| compound | symmetry | system | theory | remark | result |
|---|---|---|---|---|---|
| BaO6Sr5 | C2/m | (131) face, BaO6Sr5 termination above BaO6Sr5 | DFT (r2SCAN) | - | energy of occupied surface states above the valence band maximum 0.20 eV; energy of the lowest unoccupied surface state below the CBM 0.37 eV; scalar surface stress ½ Tr f (positive if tensile) 1.7 N/m |
| BaPO3F | P21/c | (100) surface, ending in Ba over O | DFT (r2SCAN) | - | energy of occupied surface states above the valence band maximum 0.13 eV; scalar surface stress ½ Tr f (positive if tensile) -0.4 N/m |
| SV | Cmcm | (021) face, half a plane of S termination above half a plane of V, half a plane of S and V | DFT (r2SCAN) | - | energy of occupied surface states above the valence band maximum 0.47 eV; energy of the lowest unoccupied surface state below the CBM 0.39 eV; scalar surface stress ½ Tr f (positive if tensile) 0.8 N/m |
| X2-Er2O5Si | - | (10-1) face, O termination above O and Er | DFT (r2SCAN) | 4f levels left out | energy of occupied surface states above the valence band maximum 0.45 eV; energy of the lowest unoccupied surface state below the CBM 0.21 eV; scalar surface stress ½ Tr f (positive if tensile) 0.9 N/m |
| rhombohedral CoF6Zr | - | (10-14) face, half a plane of F termination above half a plane of F and CoZrF2 | r2SCAN+U | - | energy of occupied surface states above the valence band maximum 0.27 eV; energy of the lowest unoccupied surface state below the CBM 0.58 eV; scalar surface stress ½ Tr f (positive if tensile) 0.4 N/m |
| BNa3S3 | C2/c | (11-1) face, S termination above Na | DFT (r2SCAN) | - | energy of occupied surface states above the valence band maximum 0.24 eV; scalar surface stress ½ Tr f (positive if tensile) 0.0 N/m |
| tetragonal Mg2O4Ti | - | (001) face, half a plane of Mg termination above O | DFT (r2SCAN) | - | energy of occupied surface states above the valence band maximum 0.39 eV; scalar surface stress ½ Tr f (positive if tensile) 0.6 N/m |
| InLiO7P2 | P21 | (001) face, half a plane of O termination above PO, half a plane of O and O | DFT (r2SCAN) | - | energy of occupied surface states above the valence band maximum 2.00 eV; energy of the lowest unoccupied surface state below the CBM 0.25 eV; scalar surface stress ½ Tr f (positive if tensile) 0.0 N/m |
| AlCl4Cs | Pnma | (100) face, Cl termination above Cs | r2SCAN+rVV10 | - | energy of occupied surface states above the valence band maximum 0.28 eV; scalar surface stress ½ Tr f (positive if tensile) 0.1 N/m |
| La4Cu3MoO12 | P21/m | (100) surface, ending in 4 O over 2 Cu | DFT (r2SCAN) | - | energy of occupied surface states above the valence band maximum 0.21 eV; scalar surface stress ½ Tr f (positive if tensile) 0.8 N/m |
| HfO6PtSr2 | P21/c | (10-1) face, 2 O termination above O | DFT (r2SCAN) | - | energy of occupied surface states above the valence band maximum 0.21 eV; energy of the lowest unoccupied surface state below the CBM 1.24 eV; scalar surface stress ½ Tr f (positive if tensile) 0.6 N/m |
| BaIn2O4 | P21/c | (001) surface, ending in O over BaIn2O2 | DFT (r2SCAN) | - | energy of occupied surface states above the valence band maximum 0.17 eV; scalar surface stress ½ Tr f (positive if tensile) 0.5 N/m |
| K2Mo2O7 | P-1 | (010) face, 2 O termination above K | DFT (r2SCAN) | - | energy of occupied surface states above the valence band maximum 0.32 eV; scalar surface stress ½ Tr f (positive if tensile) -0.1 N/m |
| B2BaF8 | C2/m | (001) face, 2 F termination above B | DFT (r2SCAN) | - | energy of occupied surface states above the valence band maximum 0.44 eV; scalar surface stress ½ Tr f (positive if tensile) 0.5 N/m |
| Al2O12Se3 | R-3 | (01-12) face, half a plane of O termination above half a plane of O and O | DFT (r2SCAN) | - | energy of occupied surface states above the valence band maximum 0.58 eV; scalar surface stress ½ Tr f (positive if tensile) 1.0 N/m |
| BaO6W2 | C2/m | (021) face, 2 O termination above W | r2SCAN+U | - | energy of occupied surface states above the valence band maximum 0.18 eV; scalar surface stress ½ Tr f (positive if tensile) -0.4 N/m |